Simulation summary

Calculations on La2Te2S (space group R-3m) (+3% biaxial strain in the (0001) plane, other dimensions held) with r²SCAN+D3(BJ) yield a hole mass (harmonic mean over directions) of 1.483 m_e, an energy relative to the unstrained cell of 13.69 meV/atom and a mean in-plane stress, positive in tension of 1.956 GPa.
With AM05, we obtain for Cs2SN2 (space group R-3m) a hole mass (harmonic mean over directions) of 1.879 m_e, a shear modulus (Hill average) of 9.64 GPa, a Young's modulus (Hill average) of 24.32 GPa, an elastic constant C11 of 29.18 GPa and an elastic constant C12 of 11.77 GPa.
With HSE06+D3(BJ), we obtain for C5H8F4N2O (space group C2/c) (remark: doubtful) a hole mass (harmonic mean over directions) of 9.101 m_e.
Calculations on Rb3KBe2Pb2 (space group Pm) with DFT (r2SCAN) yield a hole mass (harmonic mean over directions) of 1.105 m_e.
With DFT (r2SCAN), we obtain for sodium thallium niobium oxide (Na2TlNbO4) (space group I-42m) (+2% biaxial strain in the (110) plane) a hole mass (harmonic mean over directions) of 2.346 m_e, an energy relative to the unstrained cell of 1.687 meV/atom and a mean in-plane stress, positive in tension of 0.934 GPa.
With DFT (PBEsol), we obtain for francium potassium yttrium bromide (Fr2KYBr6) (space group Fm-3m) (remark: doubtful) a hole mass (harmonic mean over directions) of 1.705 m_e.
With SG4, we obtain for chalcopyrite MgGeSb2 a hole mass (harmonic mean over directions) of 0.073 m_e.
With DFT (PBEsol), we obtain for CsSbTe2 (space group R-3m) (remark: doubtful) a hole mass (harmonic mean over directions) of 0.439 m_e.
With DFT (LDA), we obtain for zinc aluminum tin nitride (ZnAl2SnN4) (space group Pm) a hole mass (harmonic mean over directions) of 0.621 m_e.
Calculations on indium gallium aluminum phosphide (InGa4AlP6) (space group Pmm2) (+2% uniaxial strain along [001]) with DFT (PBEsol) yield a hole mass (harmonic mean over directions) of 0.236 m_e, an energy relative to the unstrained cell of 2.247 meV/atom and a uniaxial stress, positive in tension of 1.810 GPa.
With DFT (r2SCAN), we obtain for CaAl2Te4 (space group I422) a hole mass (harmonic mean over directions) of 0.511 m_e.
With DFT (r2SCAN), we obtain for chalcopyrite MgGeP2 (+1% biaxial strain in the (001) plane) a hole mass (harmonic mean over directions) of 0.301 m_e, a median energy of the optical transitions of 4.671 eV, an energy relative to the unstrained cell of 1.119 meV/atom and a mean in-plane stress, positive in tension of 0.829 GPa.
Calculations on In3P2As (space group C222) with r²SCAN+SOC yield a hole mass (harmonic mean over directions) of 0.114 m_e.
Calculations on yttrium aluminum indium oxide (Y3AlIn2O9) (space group Cc) with DFT (r2SCAN) (remark: doubtful) yield a hole mass (harmonic mean over directions) of 2.596 m_e.
With DFT (LDA), we obtain for K2TeS2 (space group Cmc21) a hole mass (harmonic mean over directions) of 0.380 m_e.
Calculations on CaOF (space group C2/m) (+2.4% biaxial strain in the (001) plane) with mBEEF (remark: doubtful) yield a hole mass (harmonic mean over directions) of 7.472 m_e.